First-principles data

a dielectric-dependent hybrid + SOC predicts that a K0.5Ag0.5Ta0.5Nb0.5O3/lead titanate heterostructure, coherently strained to (001)-oriented K0.5Ag0.5Ta0.5Nb0.5O3 has a VBO (K0.5Ag0.5Ta0.5Nb0.5O3 − PbTiO3) of -0.819 eV, a calculated band gap Eg of K0.5Ag0.5Ta0.5Nb0.5O3 of 3.11 eV and a calculated band gap Eg of PbTiO3 of 2.42 eV. a dielectric-dependent hybrid + SOC predicts that a β-Al1.25In0.25Ga0.5O3/β-Al0.25In0.25Ga1.5O3 heterostructure, coherently strained to (001)-oriented β-Al1.25In0.25Ga0.5O3 (remark: this method failed a lab check: barrier for holes) has a VBO (β-Al1.25In0.25Ga0.5O3 − β-Al0.25In0.25Ga1.5O3) of -0.194 eV.